Rh₉Ta₂Zr (P3̄m1, #164) / PET-OMat-S (machine-learned potential) / volume of the unit cell: 179.6 Å³ / number of atoms in the cell: 12